First-principles data

crystal	space group	method	remark	result
Ta2Nb2C3S2	R-3m, rhombohedral	r2SCAN+D4	-	magnetic moment 0.00 μB per formula unit
manganese ditelluride	R-3m, rhombohedral	rev-vdW-DF2	-	magnetic moment 2.80 μB per formula unit
W3O6(P2O7)	P2_1/m, monoclinic	r2SCAN+U	-	total spin moment 0.84 μB per formula unit
TiNiRuGa	F-43m, cubic	DFT (r2SCAN)	-	net magnetisation per formula unit 0.81 μ_B
K2CaGe2Te2O12	C2/m	HSE06+D3	-	net magnetic moment 0.00 μB/formula unit
Eu4PdCuZn2	P-6m2	HSE06+D3(BJ)	another spin order may be lower	magnetic moment 29.66 μB per formula unit
Al2AsP	Pna2_1, orthorhombic	r2SCAN+rVV10	-	total spin moment per formula unit 0.00 μB
Cs3Ba2As2I	P4/nmm, tetragonal	DFT-PBE	-	total magnetic moment per formula unit 0.00 μB